Simulation summary

According to r2SCAN, rhombohedral Al2CS (space group R-3m) has a volume of the conventional unit cell (hexagonal axes) of 381.8 Å³ and a number of atoms in the cell of 24.

At the PET-OMat-S (machine-learned potential) level, cubic Mn3Si (space group Fm-3m) shows a volume of the conventional unit cell of 177.4 Å³ and a number of formula units Z of 4.

At the PBE level, NiPd2 (space group I4/mcm) shows a volume of the conventional unit cell of 172.0 Å³ and a number of atoms in the cell of 12.

At the PBEsol level, tetragonal Li4PH (space group I41/a) shows a volume of the conventional unit cell of 342.1 Å³ and a number of formula units Z of 4.

At the EAM (force field) level, A15 Ti3Au shows a volume of the conventional unit cell of 147.2 Å³, a number of atoms in the cell of 8 and a volume per atom of 18.40 Å³.

According to PET-OMAD-S (machine-learned potential), Hf3MoC2N2 (space group C2) has a volume of the conventional unit cell (Z = 2) of 182.0 Å³.

At the PET-OMAD-S (machine-learned potential) level, orthorhombic VHf2TaSi4 (space group Pmmm) shows a volume of the conventional unit cell of 125.0 Å³, a number of formula units Z of 1 and a volume per atom of 15.63 Å³.

According to SCAN, rhombohedral NaGeSb (space group R3m) has a volume of the conventional unit cell (hexagonal axes) of 247.2 Å³ and a number of atoms in the cell of 9.

At the r2SCAN level, trigonal Sc4Hf2C4NBr (space group P-3m1) shows a volume of the conventional unit cell of 167.3 Å³ and a number of formula units Z of 1.

According to r2SCAN, rhombohedral Ta5Sn2C4 (space group R-3m) has a volume of the conventional unit cell (hexagonal axes, 33 atoms) of 456.1 Å³.

At the r2SCAN level, cubic ordered RhCd0.5Zn0.5 (space group Fm-3m) shows a volume of the conventional unit cell (16 atoms) of 237.8 Å³ and a volume per atom of 14.86 Å³.

According to PBEsol, monoclinic CoFe (space group C2/m) has a volume of the conventional unit cell of 79.86 Å³ and a number of formula units Z of 4.